Calculated properties

| Compound | Space group | Case | Functional | Remark | Result |
|---|---|---|---|---|---|
| HfGeBr6 | C2/m | - | r²SCAN+rVV10 | - | field gradient Vzz (Hf) 3.96 ×10²¹ V/m²; field gradient's asymmetry (Hf) 0.66; quadrupole coupling size (Hf) 322 MHz; highest NQR line (Hf) 65.9 MHz; field gradient Vzz (Ge) 5.50 ×10²¹ V/m²; field gradient's asymmetry (Ge) 0.00 |
| MgCrSi2O6 | C2/c | - | r²SCAN+U | - | field gradient Vzz (Mg) -3.79 ×10²¹ V/m²; field gradient's asymmetry (Mg) 0.07; quadrupole coupling size (Mg) 18.2 MHz; highest NQR line (Mg) 5.46 MHz; field gradient Vzz (Cr) 8.18 ×10²¹ V/m²; field gradient's asymmetry (Cr) 0.14 |
| Sc5Ir4Ga | P4/mmm | - | r²SCAN | - | resistivity times mean free path along worst axis 25.1 ×10⁻¹⁶ Ω m² |
| BaPt3In2 | P6/mmm | - | r²SCAN | - | states at the Fermi level per eV per atom of its element (Ba 5d) 0.19; states at the Fermi level per eV per atom of its element (Pt 5d) 0.18; states at the Fermi level per eV per atom of its element (In 5s) 0.062; states at the Fermi level per eV per atom of its element (In 5p) 0.27 |
| BaO3 | Aea2 | at 10 GPa | PBE0+SOC | - | lowest optical phonon at the zone centre (negative if imaginary) -52.52 cm⁻¹ |
| Sr2NiRuO6 | I4/m | - | r²SCAN+U | - | reflectance (450 nm) 38 %; reflectance (550 nm) 36 %; reflectance (633 nm) 30 %; reflectance (650 nm) 29 % |
| YSc2Pd4Zn | R-3m | - | r²SCAN | - | elastic constant (C11) 154 GPa; elastic constant (C12) 88.1 GPa; elastic constant (C13) 80.5 GPa; elastic constant (C33) 92.5 GPa; elastic constant (C44) 19.1 GPa; elastic constant (C14) -4.3 GPa |
| CaMg30FeO32 | P4/mmm | - | r²SCAN+U | the magnetic order is undecided | net magnetic moment 0.06 μB/atom |
| β-dicalcium silicate | - | temp. 300 K | r²SCAN | - | cubic forces at classical thermal displacements percent of harmonic 15; four phonon percent of heat carrying phonons scattering 12; tunnelling percent of conductivity 24 |
| Bi3NbO7 | C2221 | - | r²SCANh | - | formation energy -1.80 eV/atom |
| glassy HfO2-Ta2O5-ZrO2 (molar ratio 83.1:9.3:7.7) | - | - | r²SCAN+rVV10 | a learned potential made the glass; this method failed its lab check; its conductivities tend to be low | Allen-Feldman thermal conductivity (600 K) 1.02 W/(m K) |
| phase III sodium sulphate | - | electrons in the conduction band | r²SCAN+SOC | - | Seebeck coefficient at 300 K (doping 1e+18 per cm³) -411 μV/K; Seebeck coefficient at 300 K (doping 1e+19 per cm³) -219 μV/K; Seebeck coefficient at 300 K (doping 1e+20 per cm³) -72 μV/K |
| Y5Rh19P12 | P-62m | - | r²SCAN | - | electrons per atom (filled shells, Y 4d) 2.2; band centre from the Fermi level (filled shells, Y 4d) -3.41 eV; electrons per atom (filled shells, Rh 4d) 8.2; band centre from the Fermi level (filled shells, Rh 4d) -3.43 eV; electrons per atom (filled shells, P 3p) 3.5; band centre from the Fermi level (filled shells, P 3p) -5.49 eV |
| ThPSe | P4/nmm | - | r²SCAN | - | field gradient Vzz (Th) -5.56 ×10²¹ V/m²; field gradient's asymmetry (Th) 0.00; quadrupole coupling size (Th) 418 MHz; highest NQR line (Th) 126 MHz; field gradient Vzz (P) -9.15 ×10²¹ V/m²; field gradient's asymmetry (P) 0.00 |
| Pb6(BP4O16)(PO4) | P-4 | - | r²SCAN | - | electrons per atom (filled shells, Pb 6s) 1.9; band centre from the valence band top (filled shells, Pb 6s) -4.88 eV; electrons per atom (filled shells, Pb 6p) 0.8; band centre from the valence band top (filled shells, Pb 6p) -3.55 eV; electrons per atom (filled shells, B 2p) 1.1; band centre from the valence band top (filled shells, B 2p) -7.49 eV |
| Ag6In | C2/m | - | MACE-MPA-0 (machine-learned potential) | - | lowest optical phonon at the zone centre (negative if imaginary) 63.88 cm⁻¹ |
| BaAlSi5O2N7 | P1 | temp. 300 K | r²SCAN | - | cubic forces at classical thermal displacements percent of harmonic 12; four phonon percent of heat carrying phonons scattering 12; tunnelling percent of conductivity 4 |
| SrBe2Si2O7 | Pmn2_1 | - | r²SCAN | - | field gradient Vzz (Sr) -2.69 ×10²¹ V/m²; field gradient's asymmetry (Sr) 0.48; quadrupole coupling size (Sr) 19.9 MHz; highest NQR line (Sr) 3.25 MHz; field gradient Vzz (Be) -0.22 ×10²¹ V/m²; field gradient's asymmetry (Be) 0.35 |
| PbIn2Te2Se2 | Cccm | - | r²SCAN+rVV10 | - | field gradient Vzz (Te) -20.6 ×10²¹ V/m²; field gradient's asymmetry (Te) 0.75; field gradient Vzz (Se) -16.0 ×10²¹ V/m²; field gradient's asymmetry (Se) 0.84 |
| Sc2RuSi2 (001) surface | C2/m | top layer Sc, then Si | r²SCAN | - | outer atoms move out from slab middle (Sc) -0.03 Å |
| C7H6CoN4 | C2/c | - | r²SCAN+rVV10 | - | elastic constant (C46) 0.0 GPa |
| Ti8C3As2N3 | P-3m1 | - | r²SCAN | - | bulk modulus 224 GPa |
| Sr3Al2Ge4 | C2/m | mobile holes (h⁺) | HSE06+SOC | - | highest power factor over relaxation time (with a coefficient of at least 100 microvolt per K, 900 K) 28 ×10¹⁰ W/(m K² s) |
| Mg2Zn3O5 | I-4m2 | - | rigid-ion Morse (force field) | - | volume 11.8 Å³/atom |